r²SCAN shifted to the HSE06 gap gives La5GdN6 (P1) a calculated absorption edge offset above Eg of 0.09 eV, an optical absorption edge at 10 μm⁻¹ (direct transitions only) of 2.08 eV, an absorption coefficient at 589 nm from direct transitions of 11 per μm and a η_max of an ideal 0.5 μm thick solar cell (direct transitions only) of 27.2 %.
r²SCAN+rVV10 shifted to the HSE06 gap predicts that C11H8Br3O7Re (P-1) has a calculated absorption edge offset above Eg of 0.01 eV, an optical absorption edge at 10 μm⁻¹ (direct transitions only) of 2.74 eV, an absorption coefficient at 589 nm from direct transitions of 0.00 per μm and a η_max of an ideal 0.5 μm thick solar cell (direct transitions only) of 9.1 %.
r²SCAN shifted to the HSE06 gap predicts that SrBeNpN3 (P21/m, No. 11) has a calculated absorption edge offset above Eg of 0.32 eV, an optical absorption edge at 10 μm⁻¹ (direct transitions only) of 2.79 eV, an absorption coefficient at 589 nm from direct transitions of 0.00 per μm and a η_max of an ideal 0.5 μm thick solar cell (direct transitions only) of 7.3 %.
r²SCAN shifted to the HSE06 gap gives Cu3VTe2Se2 (Cmm2, No. 35) a calculated absorption edge offset above Eg of 0.54 eV, an optical absorption edge at 10 μm⁻¹ (direct transitions only) of 1.96 eV, an absorption coefficient at 589 nm from direct transitions of 29 per μm and a η_max of an ideal 0.5 μm thick solar cell (direct transitions only) of 18.0 %.
r²SCAN+rVV10 shifted to the HSE06 gap gives CaZn2Sb2 (P-3m1) a calculated absorption edge offset above Eg of 0.59 eV, an optical absorption edge at 10 μm⁻¹ (direct transitions only) of 2.15 eV, an absorption coefficient at 589 nm from direct transitions of 8.5 per μm and a η_max of an ideal 0.5 μm thick solar cell (direct transitions only) of 10.8 %.
r²SCAN+rVV10 shifted to the HSE06 gap predicts that Tl3Tm3PaS8 (R-3m) (remark: 4f levels left out) has a calculated absorption edge offset above Eg of 0.12 eV, an optical absorption edge at 10 μm⁻¹ (direct transitions only) of 4.43 eV, an absorption coefficient at 589 nm from direct transitions of 2.6 per μm and a η_max of an ideal 0.5 μm thick solar cell (direct transitions only) of 20.0 %.
r²SCAN shifted to the HSE06 gap predicts that Cd2UTcO8 (Cmmm, No. 65) has a calculated absorption edge offset above Eg of 0.23 eV, an optical absorption edge at 10 μm⁻¹ (direct transitions only) of 3.29 eV, an absorption coefficient at 589 nm from direct transitions of 1.4 per μm and a η_max of an ideal 0.5 μm thick solar cell (direct transitions only) of 16.9 %.
r²SCAN+rVV10 shifted to the HSE06 gap predicts that Cs2OsCl2F4 (Fmmm, No. 69) has a calculated absorption edge offset above Eg of 1.34 eV, an optical absorption edge at 10 μm⁻¹ (direct transitions only) of 3.36 eV, an absorption coefficient at 589 nm from direct transitions of 0.0082 per μm and a η_max of an ideal 0.5 μm thick solar cell (direct transitions only) of 0.8 %.
r²SCAN+rVV10 shifted to the HSE06 gap predicts that K3CePu2Se6 (C2/m, No. 12) has a calculated absorption edge offset above Eg of 0.28 eV, an optical absorption edge at 10 μm⁻¹ (direct transitions only) of 3.61 eV, an absorption coefficient at 589 nm from direct transitions of 0.00 per μm and a η_max of an ideal 0.5 μm thick solar cell (direct transitions only) of 8.2 %.
r²SCAN shifted to the HSE06 gap with spin–orbit coupling predicts that Bi3AsS6 (Cmc21, No. 36) has a calculated absorption edge offset above Eg of 0.06 eV, an optical absorption edge at 10 μm⁻¹ (direct transitions only) of 1.75 eV, an absorption coefficient at 589 nm from direct transitions of 24 per μm and a η_max of an ideal 0.5 μm thick solar cell (direct transitions only) of 30.0 %.
r²SCAN shifted to the HSE06 gap gives LaTaON2 (Fmmm, No. 69) a calculated absorption edge offset above Eg of 0.05 eV, an optical absorption edge at 10 μm⁻¹ (direct transitions only) of 2.10 eV, an absorption coefficient at 589 nm from direct transitions of 10 per μm and a η_max of an ideal 0.5 μm thick solar cell (direct transitions only) of 28.1 %.
r²SCAN shifted to the HSE06 gap with spin–orbit coupling gives CaCeO2Te (I4mm, No. 107) a calculated absorption edge offset above Eg of 0.08 eV, an optical absorption edge at 10 μm⁻¹ (direct transitions only) of 1.11 eV, an absorption coefficient at 589 nm from direct transitions of 26 per μm and a η_max of an ideal 0.5 μm thick solar cell (direct transitions only) of 25.1 %.